BaLaAgSi$_{3}$ (space group Fmmm) / r2SCAN meta-GGA / Re(ε) at 633 nm 12 / ε$_{2}$ at 633 nm 14